First-principles data

When Pt2Ta (Cmcm) is calculated with r2SCAN meta-GGA, the DOS at the Fermi level is 0.35 per eV per atom.
We ran r2SCAN meta-GGA on MgNiRhTi (F-43m) and found that its DOS at the Fermi level is 0.72 per eV per atom.
We ran r2SCAN meta-GGA on Rh17Ge22 (I-42d) and found that its DOS at the Fermi level is 0.39 per eV per atom.
We ran r2SCAN meta-GGA on Cu3GeMn2 (P63/mmc) and found that its DOS at the Fermi level is 0.34 per eV per atom.
When InIrO4 (P21/c) is calculated with r2SCAN meta-GGA, the DOS at the Fermi level is 0.16 per eV per atom.
We ran r2SCAN meta-GGA on Pd4Si4Sr (I4/m) and found that its DOS at the Fermi level is 0.14 per eV per atom.
When Al3Mg2Ru (P63/mmc) is calculated with r2SCAN meta-GGA, the DOS at the Fermi level is 0.58 per eV per atom.
When BaRu4P12 (Im-3) is calculated with r2SCAN meta-GGA, the DOS at the Fermi level is 0.21 per eV per atom.
We ran r2SCAN meta-GGA on LaCoGa4 (Cmcm) and found that its DOS at the Fermi level is 0.37 per eV per atom.
We ran r2SCAN meta-GGA on Ag4Ce3Ge4 (Immm) and found that its DOS at the Fermi level is 0.44 per eV per atom.
We ran r2SCAN meta-GGA on Au4La5Sc4 (I4/m) and found that its DOS at the Fermi level is 0.86 per eV per atom.
When Ni2SbSc (P63/mmc) is calculated with r2SCAN meta-GGA, the DOS at the Fermi level is 0.74 per eV per atom.
We ran r2SCAN meta-GGA on CMgSc3 (Pm-3m) and found that its DOS at the Fermi level is 0.47 per eV per atom.
When Au2BiGa (C2/m) is calculated with r2SCAN meta-GGA, the DOS at the Fermi level is 0.39 per eV per atom.
When AuBa3In3 (C2/m) is calculated with r2SCAN meta-GGA, the DOS at the Fermi level is 0.65 per eV per atom.
When Cu2ZnZr3 (Cmmm) is calculated with r2SCAN meta-GGA, the DOS at the Fermi level is 0.65 per eV per atom.